Computed values

[r2SCAN] tetragonal Mg2SnSiN4 (I-42m), at T = 300 K: cubic anharmonic force as a percentage of the harmonic force at classical thermal displacements = 13, percentage contribution of four-phonon processes to the scattering of heat-carrying phonons = 2, coherence contribution to lattice thermal conductivity in percent = 0.00
[r2SCAN] trigonal Cu2MgS2 (P-3m1): m*_DOS (electrons) = 0.20 mₑ, effective density of states at the conduction band edge at 300 K = 2.2e+18 per cm³, energy separation to the next conduction band = 1.57 eV, mh* = 0.92 mₑ, density of states effective mass of holes = 3.0 mₑ, valence band effective density of states Nv at 300 K = 1.3e+20 per cm³
[r2SCAN] monoclinic La6NiRh2 (P21/c): magnetization = 0.034 T, spin polarization at EF = -2 %
[r2SCAN] Tutton salt Rb2Mg(SO4)2·6H2O: magnitude of e²qQ/h at the Mg site = 4.68 MHz, max. NQR freq. (Mg) = 1.35 MHz, Vzz(S) = -0.68 ×10²¹ V/m², S-site field-gradient asymmetry parameter = 0.66, magnitude of e²qQ/h at the S site = 1.14 MHz, max. NQR freq. (S) = 0.608 MHz
[r2SCAN] monoclinic CuGaOS (P21/c): O 2p electron count per atom (filled states) = 4.9, occupied O 2p band center relative to the valence band maximum = -5.53 eV, S 3p electron count per atom (filled states) = 4.9, occupied S 3p band center relative to the valence band maximum = -4.37 eV
[r2SCAN] orthorhombic TiNi6Al5 (Immm): reflectivity at 450 nm = 46 %, reflectivity at 550 nm = 48 %, reflectivity at 633 nm = 49 %, reflectivity at 650 nm = 50 %
[r2SCAN] Ti6WIn (R-3m): Ti 3d electron count per atom (filled states) = 2.9, centre of gravity of the occupied Ti 3d states with respect to the Fermi energy = -1.23 eV, W 5d electron count per atom (filled states) = 5.2, centre of gravity of the occupied W 5d states with respect to the Fermi energy = -1.54 eV, In 5s electron count per atom (filled states) = 1.2, centre of gravity of the occupied In 5s states with respect to the Fermi energy = -6.25 eV
[r2SCAN] triclinic InSn5O3F3Br3 (P1), near configuration: calculated largest Eg near the Fermi energy = 1.923 eV, calculated energy gap between occupied and unoccupied states = 1.923 eV